First-principles data

Within r2SCAN+rVV10, Eu4OSb2 (I4/mmm, tetragonal) is found to have a solar absorptance at zero transmittance of 68 %, a T_lum (film thickness 10 nm) of 54 %, a width of the energy range where the principal components of Re ε differ in sign of 0.00 eV and an average interband ε₂ between 800 and 2500 nm of 11.
Within r2SCAN+U, Mg2MnNb2O8 (C2/c) is found to have a ρ_calc of 4.68 g/cm3 and an energy above the convex hull of competing phases of 4 meV/atom.
Ag2O2Pd (C2/m, monoclinic) was studied in r2SCAN, where its second-order elastic constant C11 equals 147 GPa, its second-order elastic constant C12 equals 50.9 GPa, its second-order elastic constant C13 equals 91.0 GPa, its second-order elastic constant C22 equals 222 GPa, its second-order elastic constant C23 equals 95.6 GPa and its second-order elastic constant C33 equals 156 GPa.
Lu2SeSn (R-3m, rhombohedral) (fixed La2SnSe cell) was studied in PBEsol, where its ⟨dNN⟩ equals 3.113 Å and its mean distance between the lutetium site and the 6 closest atoms equals 3.133 Å.
Within r2SCAN, AlCu3Y2Zn4 (P-4m2, tetragonal) is found to have an Al 3p electron count per atom (filled states) of 3.1 and a normalized first moment of the occupied Al 3p projected density of states about EF of -2.90 eV.
La2RhSi2 (C2/m, monoclinic) was studied in r2SCAN, where its volume-normalised absorption cross-section of a small spherical particle in water over 400–700 nm equals 16 μm²/μm³ and its volume-normalised absorption cross-section of a small spherical particle in water over 700–1350 nm equals 6.0 μm²/μm³.
P-62m Pd2Ge(10-10) on F-43m GaAs(110) was studied in r2SCAN+rVV10 (remark: this method failed a lab check: work of separation), where its work of interfacial separation equals 1.56 J/m^2.
Within r2SCAN, Cs2K2Ta3BiO12 (Fmmm) is found to have a mean interatomic distance between cesium and its 12 nearest neighbouring atoms of 2.924 Å.
Ho3AsSeS (P3m1) was studied in r2SCAN+rVV10, where its ΔEf equals -2.1 eV/atom.
The C_{O} defect in I2O6S (C2/c, monoclinic) (frac. coords [0.02, 0.36, 0.15], Wyckoff symbol 8f) was studied in DD-RSH-CAM (remark: further charges may be stable), where its acceptor ionization energy (0/-) equals 1.88 eV, its charge-state transition level (0/-) under the CBM equals 2.07 eV, its charge-state transition level (-/2-) referenced to the VBM equals 2.89 eV and its charge-state transition level (-/2-) under the CBM equals 1.06 eV.
CuHf2In2Ni3 (P3m1, trigonal) was studied in r2SCAN, where its volume-normalised absorption cross-section of a small spherical particle in water over 400–700 nm equals 12 μm²/μm³ and its volume-normalised absorption cross-section of a small spherical particle in water over 700–1350 nm equals 8.0 μm²/μm³.
Within r2SCAN+rVV10, As2Br9Cs3 (P-3m1, trigonal) is found to have an effective mass of electrons of 0.38 m₀.